CeTcAsN [P4/nmm, #129] | DFT-r2SCAN | energy above the ground-state hull 3 meV per atom | energy of cohesion 5.54 eV/atom | DOS(EF) 0.34 per eV per atom | band-structure Sommerfeld coefficient γ_band 3.16 mJ/(mol K²) | density ρ 7.76 g cm⁻³